{"compound": "KNaThF6", "space_group": "P-3, trigonal", "method": "r2SCAN+rVV10", "magnetic moment [μB/formula unit]": 0.00}
{"compound": "CeCI", "space_group": "C2/m", "method": "r2SCAN+rVV10", "net moment per formula unit [μB]": 0.00}
{"compound": "ZrSn3O8", "space_group": "P2_12_12, orthorhombic", "method": "DFT-r2SCAN", "net magnetic moment per formula unit [μB]": 0.00}
{"compound": "Ti2Al3B4", "space_group": "P3m1", "method": "DFT-r2SCAN", "magnetic moment [μB/formula unit]": 0.00}
{"compound": "Hf5Zr2N2", "space_group": "C2/m, monoclinic", "method": "DFT-r2SCAN", "magnetic moment [μB/formula unit]": 0.00}
{"compound": "CuZn5O6", "space_group": "P3m1", "method": "DFT-PBEsol", "total magnetic moment per formula unit [μB]": 0.39}
{"compound": "FeGa2Al4", "space_group": "Cmcm, orthorhombic", "method": "DFT-PBE", "net magnetic moment [μB/formula unit]": 0.00}
{"compound": "Bi3SI3", "space_group": "P2_1/m, monoclinic", "method": "r2SCAN+rVV10", "net moment per formula unit [μB]": 0.00}
{"compound": "SrB2C2", "space_group": "I4/mcm, tetragonal", "method": "DFT-r2SCAN", "total magnetic moment [μB per formula unit]": 0.00}
{"compound": "Fe3Co", "space_group": "P4/mmm, tetragonal", "method": "DFT-PBEsol", "magnetic moment [μB per formula unit]": 9.03}
{"compound": "La2NiSiO6", "space_group": "P4/mmm, tetragonal", "method": "DFT-r2SCAN", "remark": "not the ground state", "total spin moment per formula unit [μB]": 1.72}
{"compound": "Mn3GeS7", "space_group": "P1, triclinic", "method": "r2SCAN+rVV10", "total magnetic moment [μB/formula unit]": 0.00}